Calculated properties

r2SCAN+rVV10 with HSE06 band edges predicts that 1L-Mo0.75W0.25S2/1L-ZrSSe (remark: this method failed a lab check: barrier for holes) has a valence band offset of ZrSSe with respect to Mo0.75W0.25S2 of -0.151 eV.
r2SCAN+rVV10 with HSE06 band edges predicts that 1L-Mo0.5W0.5S2/1L-MoSe2 (remark: this method failed a lab check: barrier for holes) has a valence band offset of MoSe2 with respect to Mo0.5W0.5S2 of 0.473 eV.
r2SCAN+rVV10 with HSE06 band edges predicts that WSe2 on MgPSe3 (remark: this method failed a lab check: barrier for holes) has a valence band offset of MgPSe3 with respect to WSe2 of -1.37 eV.
r2SCAN+rVV10 with HSE06 band edges predicts that 1L-WSe2/1L-SnS (remark: this method failed a lab check: barrier for holes) has a valence band offset of SnS with respect to WSe2 of 0.123 eV.
r2SCAN+rVV10 with HSE06 band edges predicts that SiH on WSTe (remark: this method failed a lab check: barrier for holes) has a valence band offset of WSTe with respect to SiH of 0.944 eV.
r2SCAN+rVV10 with HSE06 band edges gives 1L-WSi2N4/1L-SnSe (remark: this method failed a lab check: barrier for holes) a valence band offset of SnSe with respect to WSi2N4 of 1.081 eV.
r2SCAN+rVV10 with HSE06 band edges predicts that 1L-In2Se3-tet/1L-PtTeS (remark: unreliable, as it has next to no gap; this method failed a lab check: barrier for holes) has a valence band offset of PtTeS with respect to In2Se3-tet of -0.834 eV.